With DFT (r2SCAN), we obtain for Au5Ge in C2 a nearest-neighbour bond length d(Au–Ge) of 2.81 Å and a d_NN(Au–Au) of 2.88 Å.